Calculated properties

Formula & Symmetry & Method & Result \\
\hline
TaV5Mo2 & I4/mmm & r2SCAN & quadrupole coupling size (Mo) 0.678 MHz; highest NQR line (Mo) 0.182 MHz \\
KBeInF4 (potassium beryllium indium fluoride) & P2_1/m, #11 & r²SCAN+rVV10 & quadrupole coupling size (Be) 0.275 MHz; highest NQR line (Be) 0.152 MHz; field gradient Vzz (In) 8.25 ×10²¹ V/m²; field gradient's asymmetry (In) 0.30; quadrupole coupling size (In) 154 MHz; highest NQR line (In) 25.5 MHz \\
CaLa2Co4Ga2 intermetallic & C2/m, #12 & r2SCAN & quadrupole coupling size (La) 70.2 MHz; highest NQR line (La) 14.0 MHz; field gradient Vzz (Ga) 9.21 ×10²¹ V/m²; field gradient's asymmetry (Ga) 0.32; quadrupole coupling size (Ga) 38.1 MHz; highest NQR line (Ga) 19.4 MHz \\
SrCuAgSb2 (strontium copper silver antimonide) & I-4m2, #119 & r²SCAN+rVV10 & quadrupole coupling size (Cu) 2.90 MHz; highest NQR line (Cu) 1.45 MHz; field gradient Vzz (Ag) -1.12 ×10²¹ V/m²; field gradient's asymmetry (Ag) 0.00; field gradient Vzz (Sb) 26.7 ×10²¹ V/m²; field gradient's asymmetry (Sb) 0.04 \\
Br6 Ge2 Zn1 & C2/c, #15 & r²SCAN+rVV10 & quadrupole coupling size (Ge) 24.8 MHz; highest NQR line (Ge) 4.12 MHz \\
Cu(NO3)2 & P-1 & r²SCAN+U+rVV10 & quadrupole coupling size (N) 0.527 MHz; highest NQR line (N) 0.496 MHz \\
Eu2GeMoO8 & I-4 & r2SCAN & quadrupole coupling size (Mo) 5.67 MHz; highest NQR line (Mo) 1.70 MHz \\
SrVP (strontium vanadium phosphide) & P4/nmm, #129 & r²SCAN+rVV10 & quadrupole coupling size (V) 0.815 MHz; highest NQR line (V) 0.175 MHz; field gradient Vzz (P) -0.16 ×10²¹ V/m²; field gradient's asymmetry (P) 0.00 \\
Ce3 N1 O1 Se2 & C2/m, #12 & r2SCAN & quadrupole coupling size (N) 0.476 MHz; highest NQR line (N) 0.375 MHz \\
Ac2 C2 N4 O1 & C2/c, #15 & r2SCAN & quadrupole coupling size (O) 0.422 MHz; highest NQR line (O) 0.118 MHz \\
TiNbRh2 intermetallic & P4/mmm, #123 & r2SCAN & quadrupole coupling size (Nb) 16.9 MHz; highest NQR line (Nb) 2.82 MHz; field gradient Vzz (Rh) -1.93 ×10²¹ V/m²; field gradient's asymmetry (Rh) 0.00 \\
Hf3Pt2AuZn3 intermetallic & P-62m, #189 & r2SCAN & quadrupole coupling size (Zn) 9.08 MHz; highest NQR line (Zn) 2.43 MHz \\
Hf2ZrRu intermetallic & P4/mmm, #123 & r2SCAN & quadrupole coupling size (Zr) 10.0 MHz; highest NQR line (Zr) 3.01 MHz; field gradient Vzz (Ru) -0.97 ×10²¹ V/m²; field gradient's asymmetry (Ru) 0.00; quadrupole coupling size (Ru) 10.8 MHz; highest NQR line (Ru) 3.24 MHz \\
HfMnZn4 & F-43m & r2SCAN & quadrupole coupling size (Mn) 14.0 MHz; highest NQR line (Mn) 4.21 MHz; field gradient Vzz (Zn) 1.02 ×10²¹ V/m²; field gradient's asymmetry (Zn) 0.08; quadrupole coupling size (Zn) 3.02 MHz; highest NQR line (Zn) 0.904 MHz \\
La2ScCo9 intermetallic & R-3m, #166 & r2SCAN & quadrupole coupling size (Sc) 20.6 MHz; highest NQR line (Sc) 4.42 MHz \\
As2 Co1 Ni1 S2 & P2_1, #4 & r2SCAN & quadrupole coupling size (Co) 22.2 MHz; highest NQR line (Co) 4.75 MHz \\
MnRuO4 (manganese ruthenium oxide) & I4_1md, #109 & r²SCAN+U & quadrupole coupling size (Ru) 151 MHz; highest NQR line (Ru) 45.3 MHz \\
KLiScCl5 (potassium lithium scandium chloride) & C2/c, #15 & r²SCAN+rVV10 & quadrupole coupling size (Li) 0.037 MHz; highest NQR line (Li) 0.019 MHz; field gradient Vzz (Sc) 1.69 ×10²¹ V/m²; field gradient's asymmetry (Sc) 0.10; quadrupole coupling size (Sc) 9.00 MHz; highest NQR line (Sc) 1.93 MHz \\
VCo4Zn3 intermetallic & I4/mmm, #139 & r2SCAN & quadrupole coupling size (Co) 9.72 MHz; highest NQR line (Co) 2.08 MHz \\
CrCuAl2 intermetallic & P4/mmm, #123 & r2SCAN & quadrupole coupling size (Cu) 26.5 MHz; highest NQR line (Cu) 13.2 MHz; field gradient Vzz (Al) 1.47 ×10²¹ V/m²; field gradient's asymmetry (Al) 0.94; quadrupole coupling size (Al) 5.22 MHz; highest NQR line (Al) 1.40 MHz \\
Ta4MoMn intermetallic & P4/mmm, #123 & r2SCAN & quadrupole coupling size (Mn) 17.0 MHz; highest NQR line (Mn) 5.09 MHz \\
La2RuCu intermetallic & P2_1/m, #11 & r2SCAN & quadrupole coupling size (Cu) 29.5 MHz; highest NQR line (Cu) 14.8 MHz \\
Ca1 S1 Sb2 Sr3 & Immm, #71 & r²SCAN+rVV10 & quadrupole coupling size (Sb) 133 MHz; highest NQR line (Sb) 35.7 MHz; field gradient Vzz (S) 3.87 ×10²¹ V/m²; field gradient's asymmetry (S) 0.79; quadrupole coupling size (S) 6.50 MHz; highest NQR line (S) 3.57 MHz \\
Cu2 O4 S1 & Fddd, #70 & r²SCAN+rVV10 & quadrupole coupling size (S) 1.92 MHz; highest NQR line (S) 0.964 MHz; field gradient Vzz (O) 14.0 ×10²¹ V/m²; field gradient's asymmetry (O) 0.33; quadrupole coupling size (O) 8.67 MHz; highest NQR line (O) 2.55 MHz \\